First-principles data

crystal & space group & system & theory & result & lab value \\
\hline
barium aluminum oxide (BaAl2O4) & Ama2, #40 & (001) biaxial strain, ε = +2% & DFT-PBEsol & lowest Γ-point phonon frequency excluding acoustic modes (imaginary reported as negative) 29.00 cm⁻¹; mean electronic dielectric constant ε∞ 3.081; n_avg (long-wavelength limit, mean over directions) 1.755 & unstrained BaAl2O4 (P63): refractive index = 1.683 (at 589 nm) \\
In5N2P2As & R3m, #160 & - & DFT-PBEsol & lowest Γ-point phonon frequency excluding acoustic modes (imaginary reported as negative) 32.08 cm⁻¹ & - \\